Simulation summary

[DFT-r2SCAN] triclinic Ga3V8Mo4S24 in #1: net magnetization = 0.18 μB per atom
[DFT-r2SCAN] ZrCoNiAl in F-43m: net magnetization = 0.50 μB per atom
[DFT-PBEsol] cubic Pd2Al in #225: net magnetization = 0.00 μB per atom
[DFT-r2SCAN] monoclinic Sc2Co2Si in #15: net magnetization = 0.00 μB per atom
[r²SCAN+rVV10] rhombohedral K4Y3PaS8 in #166: net magnetization = 0.11 μB per atom
[DFT-r2SCAN] tetragonal Fe2Ru4MgGa in #123: net magnetization = 0.71 μB per atom
[DFT-r2SCAN] tetragonal Cu2Ni8Te9 in #75: net magnetization = 0.00 μB per atom
[rev-vdW-DF2] hexagonal Li3(O2)F in #194: net magnetization = 0.00 μB per atom
[DFT-r2SCAN] orthorhombic V2NiGa in #71: net magnetization = 0.00 μB per atom
[DFT-r2SCAN] Sr3Ru2O7 in Ccce: net magnetization = 0.33 μB per atom
[DFT-r2SCAN] Fe5Al in C2/m: net magnetization = 2.10 μB per atom
[r²SCAN+rVV10] rhombohedral La7MnCl12 in #148: net magnetization = 0.00 μB per atom
[DFT-r2SCAN] monoclinic ZnScNb2N5 in #12: net magnetization = 0.00 μB per atom
[r²SCAN+rVV10] monoclinic VSnSe4 in #12: net magnetization = 0.18 μB per atom
[r²SCAN+rVV10] tetragonal AgZn2AlSe4 in #121: net magnetization = 0.00 μB per atom
[DFT-r2SCAN] orthorhombic Gd6Co2Al in #71: net magnetization = 0.00 μB per atom